Within r2SCAN meta-GGA, trigonal RbNaSnF6 (rubidium sodium tin fluoride) [P-31c, no. 163] is found to have a hole effective mass along the c axis of 48 mₑ.

Within r²SCAN+rVV10, triclinic C14H14N12O6Zn [P-1, no. 2] is found to have a per-atom electron population of the occupied N(2p) states of 3.2, an occupied N 2p band centre relative to the VBM of -4.29 eV, a per-atom electron population of the occupied H(1s) states of 0.6 and an occupied H 1s band centre relative to the VBM of -6.01 eV.

Within r2SCAN meta-GGA, cubic ZrPdZnAl intermetallic [F-43m, no. 216] is found to have a Zr 4d projected DOS at the Fermi level (states/eV per Zr atom) of 0.61, a Pd 4d projected DOS at the Fermi level (states/eV per Pd atom) of 0.19, a Zn 3d projected DOS at the Fermi level (states/eV per Zn atom) of 0.008 and an Al 3p projected DOS at the Fermi level (states/eV per Al atom) of 0.22.

Within r2SCAN meta-GGA, tetragonal BaLa8Co4 intermetallic [I4/m, no. 87] is found to have a bulk elastic modulus of 29 GPa.